Calculations on HfMo₂Se₂Te₄ (space group No. 156) with r²SCAN+rVV10 yield a cell volume (Z = 1) of 236.5 Å³ and a volume per atom of 26.28 Å³.
Calculations on the yttrium scandium aluminum oxide Y₂ScAlO₆ (space group No. 12) with DFT-PBEsol yield a cell volume (20 atoms) of 223.3 Å³ and a volume per atom of 11.16 Å³.